First-principles data

1. barium bismuth arsenide (Ba4Bi5As2) (space group P2/m, monoclinic): r2SCAN+rVV10 energy above the convex hull 40 meV/atom, cohesive energy (E_coh) 3.43 eV per atom, electronic density of states at the Fermi level N(EF) 0.38 per eV per atom, Sommerfeld constant without mass enhancement 9.7 mJ/(mol K²), mass density 7.48 g/cm³, ΔEf with SOC -0.922 eV per atom